| formula | symmetry | functional | n-type DOS effective mass [m_0] | Nc at 300 K [per cm³] | splitting between the lowest and second-lowest conduction bands [eV] | hole mass [m_0] | mh* (DOS) [m_0] | VB effective density of states at 300 K [per cm³] |
|---|---|---|---|---|---|---|---|---|
| KCu2VSe4 | Ama2 | DFT-r2SCAN | 5.3 | 3.1e+20 | 0.00 | 1.2 | 1.7 | 5.7e+19 |